GdLu(PO4)2 (space group I-4m2) | r²SCAN | energy above hull 8 meV/atom | cohesive energy 6.40 eV/atom | density 6.05 g/cm³
LaCuSnSeS2 (space group Cmcm, orthorhombic) | r²SCAN | energy above hull 127 meV/atom | cohesive energy 4.42 eV/atom | density 5.24 g/cm³ | formation energy with spin-orbit coupling -1.157 eV/atom
Na2N2O3·H2O (space group Pbcm, orthorhombic) | r²SCAN | energy above hull 152 meV/atom | cohesive energy 3.68 eV/atom | density 2.30 g/cm³
C5H6OS2 (space group Pna21, orthorhombic) | r²SCAN+rVV10 | energy above hull 172 meV/atom | cohesive energy 4.55 eV/atom | density 1.62 g/cm³
Pd2OF2 (space group I41/amd, tetragonal) | r²SCAN | energy above hull 109 meV/atom | cohesive energy 3.53 eV/atom | density 4.72 g/cm³
CsYTe3O8 (space group R-3, rhombohedral) | r²SCAN | energy above hull 0.0 meV/atom | cohesive energy 4.46 eV/atom | density 5.37 g/cm³ | formation energy with spin-orbit coupling -1.807 eV/atom
Mn3Cr2Si3O12 (space group Ia-3d, cubic) | r²SCAN+U | energy above hull 14 meV/atom | density 4.43 g/cm³
Cr2PaIO8 (space group Cmmm) | r²SCAN | energy above hull 204 meV/atom | cohesive energy 5.17 eV/atom | density 6.70 g/cm³ | formation energy with spin-orbit coupling -2.059 eV/atom